Nb$_{2}$CN (space group No. 123) by r2SCAN (remark: doubtful: the cell and its end members may not have kept one structure) -> excess enthalpy over a mechanical mixture of Fm-3m NbC and Fm-3m NbN -9.247 meV per atom